First-principles data

intermetallic La4YBi5 (space group I4/m) by r2SCAN+rVV10 -> electronic density of states at the Fermi level N(EF) 0.088 per eV per atom
intermetallic LaScGa6 (space group P4/mmm) by r²SCAN -> 450 nm reflectance 70 %, 550 nm reflectance 72 %, 633 nm reflectance 71 %, 650 nm reflectance 71 %